{"formula": "ThCaRb₂Te₄", "sg": "P2/m", "xc": "MACE-MPA-0 (machine-learned potential)", "lowest optical phonon at the zone centre (negative if imaginary) [cm⁻¹]": 43.60}
{"formula": "SnAuSb", "sg": "P3m1", "xc": "HSE06", "lowest optical phonon at the zone centre (negative if imaginary) [cm⁻¹]": 84.42}